DFT results

## GaSc2BN4 (space group Pm)
DFT (PBEsol) results
volume of the conventional unit cell: 82.42 Å³
number of atoms in the cell: 8
volume per atom: 10.30 Å³

## LiAg2NbS4 (space group P-42m)
HSE06 hybrid DFT results
conventional cell volume (8 atoms): 226.0 Å³

## Ga2SeTe2 (space group Imm2)
DFT (PBEsol) results
unit cell volume (Z = 2): 288.7 Å³

## Mo2B7 (space group P-3m1)
r2SCAN meta-GGA results
unit cell volume (Z = 2): 152.1 Å³
volume per atom: 8.450 Å³

## ScTiPt2 (space group P4/mmm)
r2SCAN meta-GGA results
conventional cell volume: 66.44 Å³
number of atoms in the cell: 4
volume per atom: 16.61 Å³

## Zn2Hg2TeSe3 (space group Cm)
Stillinger-Weber (force field) results
cell volume V: 423.2 Å³
number of formula units Z: 2

## Hf3TeSe2H3I3 (space group Cm)
r2SCAN+D3(BJ) results
cell volume V (24 atoms): 513.4 Å³

## Zr4Pd3PtSnGeSi2 (space group Cm)
r2SCAN0 results
unit-cell volume: 925.3 Å³
number of atoms in the cell: 48
volume per atom: 19.28 Å³

## Cs4Pb3Sn (space group P-43n)
r2SCAN meta-GGA results
unit-cell volume: 3265 Å³
number of atoms in the cell: 64

## BaSiO3 (space group R-3m)
r2SCAN meta-GGA results
unit-cell volume (hexagonal axes, 45 atoms): 532.8 Å³

## ScHf6TiN10 (space group C2/m)
r2SCAN meta-GGA results
volume of the conventional unit cell (36 atoms): 415.8 Å³

## ScW5 (space group Cmmm)
PET-OMAD-S (machine-learned potential) results
cell volume V: 193.4 Å³
number of formula units Z: 2

## Hf3PtCu2Zn3 (space group P-62m)
r2SCAN meta-GGA results
unit-cell volume (9 atoms): 146.1 Å³
volume per atom: 16.23 Å³

## Co2Ni3 (space group C2/m)
DFT (PBEsol) results
unit cell volume: 103.9 Å³
number of atoms in the cell: 10

## NaBaYWO6 (space group F-43m)
HSE06 hybrid DFT results
unit-cell volume: 568.4 Å³
number of formula units Z: 4
volume per atom: 14.21 Å³

## Mg2CdZn2Se5 (space group I-4m2)
MS-PBEl results
conventional cell volume (20 atoms): 518.2 Å³

## Ca2Ir5B4 (space group Fmmm)
r2SCAN meta-GGA results
cell volume V (Z = 4): 608.5 Å³

## Ca3PbH2 (space group Cmcm)
HISS results
volume of the conventional unit cell: 538.4 Å³
number of formula units Z: 4

## Ag2ZnSiS4 (space group Pmn21)
HSE06 hybrid DFT results
volume of the conventional unit cell (16 atoms): 337.4 Å³

## U2Re3Si5 (space group P4/mnc)
r2SCAN meta-GGA results
cell volume: 660.8 Å³
number of atoms in the cell: 40

## SnC2N4 (space group Pn-3m)
HSE06 hybrid DFT results
unit-cell volume (Z = 2): 385.0 Å³
volume per atom: 27.50 Å³

## LuScRh2Te2 (space group P-4m2)
MS2 results
volume of the unit cell: 125.4 Å³
number of formula units Z: 1

## AlTlBi2 (space group I-42d)
HSE06 hybrid DFT results
cell volume (16 atoms): 577.5 Å³
volume per atom: 36.10 Å³

## Rb2Au3 (space group Immm)
r2SCAN meta-GGA results
unit cell volume: 291.6 Å³
number of formula units Z: 2

## PbSiGe2 (space group Pmm2)
MACE-MPA-0 (machine-learned potential) results
unit-cell volume (4 atoms): 106.0 Å³
volume per atom: 26.51 Å³

## LiC (space group Immm)
DFT (PBEsol) results
conventional cell volume: 92.58 Å³
number of formula units Z: 4

## Sr2GeO2S2 (space group C2/m)
DFT (PBEsol) results
unit cell volume: 253.1 Å³
number of formula units Z: 2

## BaSrZr2O6 (space group Amm2)
rigid-ion Morse (force field) results
remark: doubtful
unit cell volume: 291.5 Å³
number of formula units Z: 2
volume per atom: 14.58 Å³

## ScGa (space group P21/m)
DFT (PBEsol) results
unit cell volume: 77.52 Å³
number of atoms in the cell: 4

## MgHfNi2 (space group Immm)
DFT (PBEsol) results
unit cell volume (Z = 2): 115.7 Å³

## HfTiN2 (space group P4/mmm)
SevenNet-0 (machine-learned potential) results
volume of the conventional unit cell: 128.8 Å³
number of formula units Z: 3
volume per atom: 10.74 Å³

## MgGa2Al2 (space group I4/mmm)
MACE-MPA-0 (machine-learned potential) results
cell volume: 189.4 Å³
number of atoms in the cell: 10